Calculated properties

Within r2SCAN, triclinic Al<sub>2</sub>IrO<sub>5</sub> (No. 2) is found to have a unit-cell volume of 154.7 Å³ and a number of formula units Z of 2.

monoclinic Nb<sub>2</sub>Cr<sub>2</sub>CN (No. 11) was studied in PET-OMat-S (machine-learned potential), where its cell volume equals 139.2 Å³, its number of atoms in the cell equals 12 and its volume per atom equals 11.60 Å³.

Within r²SCAN+rVV10, Cu2MnHfS4 (R-3m) is found to have a unit-cell volume (hexagonal axes, Z = 3) of 427.9 Å³ and a volume per atom of 17.83 Å³.

Within MACE-MPA-0 (machine-learned potential), trigonal ZrSiCSn (No. 156) is found to have a cell volume of 137.5 Å³ and a number of atoms in the cell of 8.

Within BLYP, CdAuP (P63/mmc) is found to have a volume of the unit cell of 135.8 Å³ and a number of atoms in the cell of 6.

Within r2SCAN, Bi4MgNb2O12 (I4/mmm) is found to have a cell volume V of 492.9 Å³ and a number of atoms in the cell of 38.

Within PBEsol, orthorhombic Zn<sub>3</sub>Al (No. 44) is found to have a unit cell volume of 119.5 Å³ and a number of atoms in the cell of 8.

hexagonal CaLa<sub>5</sub>Ga<sub>3</sub> (No. 193) was studied in r2SCAN, where its volume of the unit cell equals 523.1 Å³ and its number of formula units Z equals 2.